At the HSE level, Ba8HfTi7O24 in I4mm shows a theoretical SOC-corrected band gap of 3.39 eV, a calculated density of 6.34 g cm⁻³ and an energy above the convex hull of competing phases of 6 meV atom⁻¹.
According to r²SCAN, Nb2O5 in C2 has a powder SHG coefficient of 8.93 pm/V, a maximum SHG coefficient d for parallel pump and harmonic polarizations of 12.8 pm/V and a Miller's rule coefficient Δ of 0.062 pm/V.
At the r²SCAN level, trigonal BaCu₂GeS₄ in P3₁21 shows a powder SHG coefficient of 1.50 pm/V, a maximum SHG coefficient d for parallel pump and harmonic polarizations of 2.17 pm/V and a Miller's rule coefficient Δ of 0.007 pm/V.
According to HSE, rhombohedral MnTi₃V₈O₂₈ in R3̄ has a theoretical band gap of 3.26 eV.
According to r²SCAN, monoclinic Hf₂Ti₃Bi₂ in C2/m has a DOS at EF with SOC of 0.50 per eV per atom.
Experiment gives Mg2Pb (Fm-3m) a formation enthalpy of -12.6 kcal/mol. At the revPBE+D3 level, antifluorite magnesium plumbide shows an E_form of -0.01 eV atom⁻¹.
At the r²SCAN level, trigonal MgGeWO₆ in P3̄1c shows a ratio of bulk modulus to shear modulus of 1.94, a longitudinal speed of sound of 6.05 km s⁻¹, a transverse elastic wave velocity vt of 3.35 km s⁻¹, a Debye velocity of 3.73 km s⁻¹, a Debye temperature (ΘD) of 503 K and a minimum lattice thermal conductivity κ_min of 1.5 W/m-K.
At the r²SCAN level, monoclinic Ca₂MgPt₂Sn₃ in Cm shows a Pt 5d orbital occupancy per atom of 9.2, a normalized first moment of the occupied Pt 5d projected density of states about EF of -3.61 eV, a Sn 5s orbital occupancy per atom of 1.6, a normalized first moment of the occupied Sn 5s projected density of states about EF of -7.66 eV, a Sn 5p orbital occupancy per atom of 3.2 and a normalized first moment of the occupied Sn 5p projected density of states about EF of -3.12 eV.
According to r²SCAN, monoclinic Y₃NiPd in C2/m has an E_form of -0.45 eV atom⁻¹.
According to r²SCAN, A15 V₃Pt in Pm3̄n has an unscreened intraband plasma energy of 2.73 eV, a ħω of the lowest plasmon of 11.21 eV, a localized surface plasmon resonance quality factor −ε1/ε2 at 633 nm of 0.26, an opaque-surface solar absorptance α_sol of 34 %, a visible light transmission (VLT) through a 10 nm film of 12 % and a mean interband ε″ (800–2500 nm) of 62.
According to r²SCAN+rVV10, monoclinic C₈H₁₂CuN₄O₆V₂ in P2₁/c has an E_exf per unit area of 18.0 meV/Å², a per-atom exfoliation energy of 25 meV atom⁻¹, a monolayer ionization potential of 5.30 eV and a monolayer EA of 3.48 eV.
At the r²SCAN+rVV10 with HSE06 band edges level, a Se-on-Cd antisite defect in orthorhombic CdZnSe₂ in Pmn2₁ (remark: further charges may be stable) shows a (2+/+) double donor level above the valence band of 0.10 eV, a (2+/+) double donor level below the conduction band of 1.75 eV, a (+/0) donor level above the valence band of 0.35 eV, a (+/0) donor level below the conduction band of 1.50 eV, a (0/2-) transition level above the valence band of 1.52 eV and a (0/2-) transition level below the conduction band of 0.32 eV.
According to r²SCAN+rVV10, rhombohedral GdSiTe₃ in R3̄ has an effective mass of electrons of 0.70 m₀.
At the r²SCAN level, tetragonal Y₉Mg₅Ni₄ in P4/mmm shows a density of states at the Fermi level of 0.75 per eV per atom.
According to r²SCAN, orthorhombic magnesium diselenite in Pbcn has a compression modulus of 64 GPa.
At the r²SCAN level, Mg substituting for Li in Li2VGeO5 in P4/nmm (25% Mg) shows a net spin magnetic moment per cell of 3 Bohr magnetons and a largest on-site spin moment of 1.163 Bohr magnetons.